Computed values

Fe₄HfSi₃ (iron hafnium silicide) (space group P4/mmm, No. 123) by r²SCAN → near-Fermi-level density of states (DOS, window half-width ≈ 0.2 eV) 0.282 states/eV per atom
Sr₂Ir₂Si₂B (space group C2/m, No. 12) by r²SCAN → bare Drude plasma energy 3.30 eV, unscreened plasma energy (minimum over polarisation directions) 1.98 eV, lowest plasmon energy ħω_pl 14.36 eV, fraction of incident sunlight absorbed by an opaque specimen 56 %, visible light transmittance of a 10 nm film 37 %, width of the hyperbolic region 0.00 eV
InGa2Sb3 (space group Cmc21) by PBEsol → GH 26.12 GPa, VRH Young's modulus 66.31 GPa, Hill-averaged Poisson ratio 0.269, empirical-model Hv 3.944 GPa, longitudinal acoustic velocity (polycrystalline average) 3.833 km/s, polycrystalline transverse sound velocity 2.153 km/s
LaRuSbO₆ (space group P312, No. 149) by r²SCAN → energy above the convex hull 37 meV/atom, E_coh 5.39 eV atom⁻¹, density ρ 6.09 g cm⁻³, formation enthalpy with spin-orbit coupling -2.078 eV atom⁻¹